formula  space group  functional  result
rhombohedral Sr3Ca5  R-3m, No. 166  r²SCAN  volume of the conventional unit cell (hexagonal axes) 1148 Å³; number of formula units Z 3
orthorhombic Ta2V3O12  Pbcn, No. 60  r²SCAN  volume of the conventional unit cell (68 atoms) 1103 Å³
pyrite-type PtBi2  Pa-3  PET-OMAD-S (machine-learned potential)  volume of the conventional unit cell (12 atoms) 303.3 Å³
Rb2BiAsO6  Fm-3m  PBEsol  volume of the conventional unit cell (40 atoms) 542.7 Å³; volume per atom 13.57 Å³
tetragonal GeTe  I4/mmm, No. 139  r²SCAN+rVV10  volume of the conventional unit cell 212.5 Å³; number of atoms in the cell 8
hexagonal Y3NiAlS7  P63, No. 173  r²SCAN  volume of the conventional unit cell 488.4 Å³; number of formula units Z 2
monoclinic LaTaO4  C2/m, No. 12  PBEsol  volume of the conventional unit cell (24 atoms) 395.8 Å³
orthorhombic ordered Hf0.5Zr0.5SiO4  Pmmm, No. 47  r²SCAN  volume of the conventional unit cell 125.3 Å³; number of atoms in the cell 12
ReO3-type WO3  -  MACE-MPA-0 (machine-learned potential)  volume of the conventional unit cell 57.57 Å³; number of formula units Z 1; volume per atom 14.39 Å³
orthorhombic ordered Zr0.2Ti0.8N  Immm, No. 71  PET-OMAD-S (machine-learned potential)  volume of the conventional unit cell 196.6 Å³; number of atoms in the cell 20
rock-salt ThN  -  PBE  volume of the conventional unit cell 138.5 Å³; number of formula units Z 4
Ti3NbO8  P2/m  r²SCAN  volume of the conventional unit cell (12 atoms) 129.1 Å³
tetragonal MgV2O4  I41/a, No. 88  r²SCAN+U  volume of the conventional unit cell 299.3 Å³; number of formula units Z 4
trigonal CO2  P3121, No. 152  PET-OMat-S (machine-learned potential)  volume of the conventional unit cell (9 atoms) 66.81 Å³
rhombohedral ordered MgSe0.5Te0.5  R3m, No. 160  PBEsol  volume of the conventional unit cell (hexagonal axes) 355.2 Å³; number of atoms in the cell 12; volume per atom 29.60 Å³
UPAs  P4/nmm  PBEsol  volume of the conventional unit cell 113.1 Å³; number of atoms in the cell 6
trigonal SnSeS  P-3m1, No. 164  rev-vdW-DF2  volume of the conventional unit cell 289.1 Å³; number of formula units Z 4; volume per atom 24.09 Å³
orthorhombic ordered CdSe0.5S0.5  Ima2, No. 46  SevenNet-0 (machine-learned potential)  volume of the conventional unit cell 898.6 Å³; number of atoms in the cell 32
trigonal Sn3S2Se4  P3m1, No. 156  PBE+D3(BJ)  volume of the conventional unit cell 219.9 Å³; number of atoms in the cell 9
BaAu3Ga  I4mm  r²SCAN  volume of the conventional unit cell 235.9 Å³; number of atoms in the cell 10; volume per atom 23.59 Å³
monoclinic Y7Ge  P21/c, No. 14  r²SCAN  volume of the conventional unit cell 1010 Å³; number of atoms in the cell 32; volume per atom 31.56 Å³
orthorhombic TiNbGaAl  Pmmm, No. 47  PET-OMat-S (machine-learned potential)  volume of the conventional unit cell 65.03 Å³; number of atoms in the cell 4; volume per atom 16.26 Å³
monoclinic ordered CsK0.5Na1.5H2F  C2, No. 5  r²SCAN  volume of the conventional unit cell (24 atoms) 485.7 Å³
tetragonal Pd3Si  I-4, No. 82  r²SCAN  volume of the conventional unit cell 457.9 Å³; number of atoms in the cell 32